{"formula": "Ge3Se5", "sg": "P-3m1", "xc": "r2SCAN", "cell volume (Z = 1) [Å³]": 187.0}
{"formula": "Ba2TiNbO6", "sg": "P4/mmm", "xc": "PBEsol", "cell volume [Å³]": 130.4, "number of formula units Z": 1}
{"formula": "LiAg3", "sg": "P6_3/mmc", "xc": "r2SCAN", "cell volume (Z = 2) [Å³]": 132.6}
{"formula": "zinc-blende GeC", "xc": "PBE", "cell volume [Å³]": 98.38, "number of atoms in the cell": 8}
{"formula": "Ga2SeS", "sg": "P-3m1", "xc": "PET-OMat-S+D3(BJ) (machine-learned potential)", "cell volume (8 atoms) [Å³]": 184.1, "volume per atom [Å³]": 23.01}
{"formula": "In2AlSb3", "sg": "Cmcm", "xc": "SevenNet-l3i5 (machine-learned potential)", "remark": "doubtful: it relaxed to a cell whose proportions differ from the given one's by over 8%", "cell volume (Z = 4) [Å³]": 652.3}
{"formula": "ScSeCl", "sg": "Pmmn", "xc": "HSE06+D3", "cell volume [Å³]": 152.2, "number of formula units Z": 2}
{"formula": "NbSi3C2Ge2", "sg": "P3m1", "xc": "PET-MAD-S 1.6 (machine-learned potential)", "cell volume [Å³]": 129.3, "number of formula units Z": 1, "volume per atom [Å³]": 16.16}